Within r2SCAN meta-GGA, CaIrZnGa [#38] is found to have a main component Vzz of the EFG tensor at Zn of 4.46 ×10²¹ V/m², a Zn-site field-gradient asymmetry parameter of 0.27, a modulus of the zinc nuclear quadrupole coupling e²Qq/h of 13.1 MHz, a highest Zn NQR frequency of 3.89 MHz, a main component Vzz of the EFG tensor at Ga of 6.77 ×10²¹ V/m² and a Ga-site field-gradient asymmetry parameter of 0.57. LaIn0.25Lu0.75O3/LaScO3 on LaScO3(001) was studied in a dielectric-dependent hybrid with spin–orbit coupling, where its valence-band offset (LaIn0.25Lu0.75O3 minus LaScO3) equals 0.393 eV, its calculated bandgap of LaIn0.25Lu0.75O3 equals 6.059 eV and its calculated bandgap of LaScO3 equals 6.168 eV. Within SevenNet-0+D3(BJ) (machine-learned potential), C5H3ClN2O2 [#1] (at 6 GPa) (remark: without LO-TO splitting) is found to have a top zone-centre optical mode of 3344 cm⁻¹. Y6FeBi2 [#189] was studied in r2SCAN+rVV10, where its d ln μ/d ln V of the magnetic moment μ equals 0.65 and its bulk modulus of elasticity equals 58.7 GPa.